First-principles data

Task: estimate the r²SCAN result for pyrochlore Gd2Ru2O7(211) surface (on: cation).
Answer: ΔE_ads(H2O) at a metal/metalloid cation site -1.55 eV

Task: estimate the r²SCAN result for orthorhombic Li2GaRhTi2O8(010) surface in #19 (on: cation).
Answer: ΔE_ads(H2O) at a metal/metalloid cation site -1.15 eV, ΔE_ads(NH3) at a metal/metalloid cation site -1.63 eV and ΔΔE_ads(H2O − NH3) at a metal/metalloid ion site 0.47 eV